Computed values

crystal & symmetry & theory & result \\
\hline
In3Sn4Te8 & C2/m & r2SCAN+rVV10 & energy above hull 45 meV/atom; cohesive energy 3.09 eV/atom; states at Fermi level 0.35 per eV per atom; unenhanced Sommerfeld coefficient 12.6 mJ/(mol K²); density 6.53 g/cm³; formation energy with spin-orbit coupling -0.298 eV/atom \\
Ga$_6$RhNiBa$_2$ & R$\bar{3}$m, rhombohedral & DFT (r2SCAN) & energy above hull 50 meV/atom; cohesive energy 3.65 eV/atom; states at Fermi level 0.37 per eV per atom; unenhanced Sommerfeld coefficient 8.7 mJ/(mol K²); density 6.62 g/cm³ \\
Pd$_7$YGe$_2$ & I4/mmm, tetragonal & DFT (r2SCAN) & energy above hull 31 meV/atom; cohesive energy 4.71 eV/atom; states at Fermi level 0.27 per eV per atom; unenhanced Sommerfeld coefficient 6.3 mJ/(mol K²); density 9.73 g/cm³ \\
ZnCu$_2$RhY$_4$ & R$\bar{3}$m, rhombohedral & DFT (r2SCAN) & energy above hull 13 meV/atom; cohesive energy 4.33 eV/atom; states at Fermi level 0.61 per eV per atom; unenhanced Sommerfeld coefficient 11.44 mJ/(mol K²); density 6.43 g/cm³ \\
Cu$_{11}$YSi & C2/m, monoclinic & DFT (r2SCAN) & energy above hull 28 meV/atom; cohesive energy 4.11 eV/atom; states at Fermi level 0.34 per eV per atom; unenhanced Sommerfeld coefficient 10.4 mJ/(mol K²); density 8.09 g/cm³ \\
Y$_3$Rh$_9$Si$_2$Bi$_3$ & P$\bar{6}$2m, hexagonal & DFT (r2SCAN) & energy above hull 14 meV/atom; cohesive energy 5.29 eV/atom; states at Fermi level 0.41 per eV per atom; unenhanced Sommerfeld coefficient 16.5 mJ/(mol K²); density 10.35 g/cm³; formation energy with spin-orbit coupling -0.703 eV/atom \\
PtZn$_2$Na$_3$O$_6$ & C2/m, monoclinic & DFT (r2SCAN) & energy above hull 0.0 meV/atom; cohesive energy 3.83 eV/atom; states at Fermi level 0.42 per eV per atom; unenhanced Sommerfeld coefficient 12.0 mJ/(mol K²); density 6.27 g/cm³; formation energy with spin-orbit coupling -1.436 eV/atom \\
La3PdAu2 & Cmmm & DFT (r2SCAN) & energy above hull 77 meV/atom; cohesive energy 4.59 eV/atom; states at Fermi level 0.81 per eV per atom; unenhanced Sommerfeld coefficient 11.46 mJ/(mol K²); density 9.70 g/cm³; formation energy with spin-orbit coupling -0.816 eV/atom \\
Sc3Mg2Pd3 & P63/mcm & DFT (r2SCAN) & energy above hull 1 meV/atom; cohesive energy 4.17 eV/atom; states at Fermi level 0.84 per eV per atom; unenhanced Sommerfeld coefficient 15.84 mJ/(mol K²); density 5.56 g/cm³ \\
Pd$_{12}$WMg$_3$ & P4/mmm, tetragonal & DFT (r2SCAN) & energy above hull 15 meV/atom; cohesive energy 4.27 eV/atom; states at Fermi level 0.67 per eV per atom; unenhanced Sommerfeld coefficient 25.3 mJ/(mol K²); density 10.53 g/cm³; formation energy with spin-orbit coupling -0.368 eV/atom \\
IrY$_4$SeS$_2$ & P2/m, monoclinic & DFT (r2SCAN) & energy above hull 45 meV/atom; cohesive energy 5.84 eV/atom; states at Fermi level 0.66 per eV per atom; unenhanced Sommerfeld coefficient 12.48 mJ/(mol K²); density 6.24 g/cm³; formation energy with spin-orbit coupling -1.835 eV/atom \\
Ti$_{10}$BBi$_6$ & P$\bar{3}$1m, trigonal & DFT (r2SCAN) & energy above hull 64 meV/atom; cohesive energy 4.19 eV/atom; states at Fermi level 0.64 per eV per atom; unenhanced Sommerfeld coefficient 25.8 mJ/(mol K²); density 8.84 g/cm³; formation energy with spin-orbit coupling -0.229 eV/atom \\
W$_2$VNb$_5$ & I4/mmm, tetragonal & DFT (r2SCAN) & energy above hull 54 meV/atom; cohesive energy 6.59 eV/atom; states at Fermi level 1.05 per eV per atom; unenhanced Sommerfeld coefficient 19.84 mJ/(mol K²); density 10.8 g/cm³; formation energy with spin-orbit coupling 0.015 eV/atom \\
W$_6$BaO$_{18}$ & P6mm, hexagonal & r2SCAN+U & energy above hull 18 meV/atom; states at Fermi level 0.11 per eV per atom; unenhanced Sommerfeld coefficient 6.5 mJ/(mol K²); density 7.06 g/cm³ \\
CoFe$_2$ScC & P4/mmm, tetragonal & DFT (r2SCAN) & energy above hull 285 meV/atom; cohesive energy 5.20 eV/atom; states at Fermi level 0.50 per eV per atom; unenhanced Sommerfeld coefficient 5.95 mJ/(mol K²); density 6.42 g/cm³ \\
Al$_4$AgBa$_2$Si$_3$ & P$\bar{4}$m2, tetragonal & DFT (r2SCAN) & energy above hull 91 meV/atom; cohesive energy 3.80 eV/atom; states at Fermi level 0.31 per eV per atom; unenhanced Sommerfeld coefficient 7.4 mJ/(mol K²); density 4.33 g/cm³ \\
Tl$_4$NaF$_{12}$ & I4/mmm, tetragonal & DFT (r2SCAN) & energy above hull 73 meV/atom; cohesive energy 3.25 eV/atom; states at Fermi level 0.08 per eV per atom; unenhanced Sommerfeld coefficient 3.1 mJ/(mol K²); density 5.89 g/cm³; formation energy with spin-orbit coupling -2.038 eV/atom \\
InTi$_4$AsN$_2$ & P$\bar{6}$m2, hexagonal & DFT (r2SCAN) & energy above hull 48 meV/atom; cohesive energy 5.51 eV/atom; states at Fermi level 0.47 per eV per atom; unenhanced Sommerfeld coefficient 8.80 mJ/(mol K²); density 6.24 g/cm³ \\
Mg$_2$Ca & Fd$\bar{3}$m, cubic & DFT (r2SCAN) & energy above hull 0.0 meV/atom; cohesive energy 1.96 eV/atom; states at Fermi level 0.60 per eV per atom; unenhanced Sommerfeld coefficient 4.23 mJ/(mol K²); density 1.73 g/cm³ \\
AlGaCuZr & Pmmm, orthorhombic & DFT (r2SCAN) & energy above hull 64 meV/atom; cohesive energy 4.47 eV/atom; states at Fermi level 0.33 per eV per atom; unenhanced Sommerfeld coefficient 3.12 mJ/(mol K²); density 6.50 g/cm³ \\
Co$_2$MgY$_2$ & P4/mbm, tetragonal & DFT (r2SCAN) & energy above hull 75 meV/atom; cohesive energy 3.93 eV/atom; states at Fermi level 0.65 per eV per atom; unenhanced Sommerfeld coefficient 7.65 mJ/(mol K²); density 5.07 g/cm³ \\
Mg4In3Ga2 & C2/m & DFT (r2SCAN) & energy above hull 41 meV/atom; cohesive energy 2.30 eV/atom; states at Fermi level 0.30 per eV per atom; unenhanced Sommerfeld coefficient 6.39 mJ/(mol K²); density 4.90 g/cm³ \\
MnHf$_5$Sb$_2$ & I4/mcm, tetragonal & DFT (r2SCAN) & energy above hull 5 meV/atom; cohesive energy 5.47 eV/atom; states at Fermi level 0.75 per eV per atom; unenhanced Sommerfeld coefficient 14.16 mJ/(mol K²); density 11.95 g/cm³; formation energy with spin-orbit coupling -0.455 eV/atom \\
IrMgSc & P$\bar{6}$2m, hexagonal & DFT (r2SCAN) & energy above hull 94 meV/atom; cohesive energy 4.94 eV/atom; states at Fermi level 0.45 per eV per atom; unenhanced Sommerfeld coefficient 3.15 mJ/(mol K²); density 7.94 g/cm³; formation energy with spin-orbit coupling -0.631 eV/atom \\